Task: estimate the r2SCAN meta-GGA result for PtPd2As (Cmcm, No. 63).
Answer: mean Bader charge (Pd) 0.00 e, mean Bader charge (Pt) -0.28 e and mean Bader charge (As) 0.29 e

Task: estimate the r2SCAN meta-GGA result for Pb3Pt2RhCe2Ca (Amm2, No. 38).
Answer: mean Bader charge (Ca) 1.39 e, mean Bader charge (Ce) 1.51 e, mean Bader charge (Rh) -0.85 e, mean Bader charge (Pt) -1.48 e and mean Bader charge (Pb) -0.20 e

Q: What does r2SCAN meta-GGA give for Au4Ag3Ge (I4/mmm, No. 139)?
A: The mean Bader charge (Ag) is 0.22 e, the mean Bader charge (Au) is -0.26 e and the mean Bader charge (Ge) is 0.38 e.

Q: What does r2SCAN meta-GGA give for MgSbAsO6 (P-31c)?
A: The mean Bader charge (Mg) is 1.79 e, the mean Bader charge (Sb) is 3.07 e, the mean Bader charge (As) is 2.87 e and the mean Bader charge (O) is -1.29 e.

Task: estimate the r2SCAN meta-GGA result for Ba3(BH4)3(BO3) (Cmc21).
Answer: mean Bader charge (Ba) 1.63 e, mean Bader charge (H) -0.66 e, mean Bader charge (B) 1.94 e and mean Bader charge (O) -1.59 e

Q: What does r2SCAN meta-GGA give for GaMg2Ca (P4/nmm, No. 129)?
A: The mean Bader charge (Ca) is 1.32 e, the mean Bader charge (Mg) is 0.74 e and the mean Bader charge (Ga) is -2.79 e.

Task: estimate the r²SCAN+rVV10 result for Sn4GeSe6 (Cc, No. 9).
Answer: mean Bader charge (Sn) 0.90 e, mean Bader charge (Ge) 1.01 e and mean Bader charge (Se) -0.77 e

Task: estimate the r2SCAN meta-GGA result for Mo5W4 (I4/mmm, No. 139).
Answer: mean Bader charge (W) -0.09 e and mean Bader charge (Mo) 0.07 e

Q: What does r²SCAN+rVV10 give for NbMnCs2Se4 (Fddd, No. 70)?
A: The mean Bader charge (Cs) is 0.81 e, the mean Bader charge (Mn) is 0.96 e, the mean Bader charge (Nb) is 1.50 e and the mean Bader charge (Se) is -1.02 e.

Task: estimate the r2SCAN meta-GGA result for PdRbF4 (C2/c, No. 15).
Answer: mean Bader charge (Rb) 0.93 e, mean Bader charge (Pd) 1.62 e and mean Bader charge (F) -0.64 e

Task: estimate the r²SCAN+U result for K2VCO7P (P21/m, No. 11).
Answer: mean Bader charge (K) 0.88 e, mean Bader charge (V) 2.01 e, mean Bader charge (C) 2.37 e, mean Bader charge (P) 3.88 e and mean Bader charge (O) -1.43 e

Task: estimate the r2SCAN meta-GGA result for Tl3CdK2 (Cm, No. 8).
Answer: mean Bader charge (K) 0.74 e, mean Bader charge (Cd) -0.23 e and mean Bader charge (Tl) -0.42 e

Task: estimate the r2SCAN meta-GGA result for TlAtO3 (R3m).
Answer: mean Bader charge (Tl) 0.78 e, mean Bader charge (At) 2.75 e and mean Bader charge (O) -1.18 e

Q: What does r²SCAN+rVV10 give for In3Ga2Bi4 (C2/m)?
A: The mean Bader charge (In) is 0.27 e, the mean Bader charge (Ga) is 0.08 e and the mean Bader charge (Bi) is -0.24 e.

Q: What does r²SCAN+U+rVV10 give for Pb3MnBr8 (C222)?
A: The mean Bader charge (Pb) is 1.20 e, the mean Bader charge (Mn) is 1.35 e and the mean Bader charge (Br) is -0.62 e.

Task: estimate the r²SCAN+rVV10 result for YSr4Te5 (I4/m, No. 87).
Answer: mean Bader charge (Sr) 1.44 e, mean Bader charge (Y) 1.79 e and mean Bader charge (Te) -1.51 e